Simulation summary

| Formula | Space group | Theory | E_f [eV atom⁻¹] |
|---|---|---|---|
| ZnSeF6 | P-1 | r²SCAN+rVV10 | -2.1 |
| Cs2AgCuBr4Cl2 | I4/mmm | r²SCAN+rVV10 | -1.2 |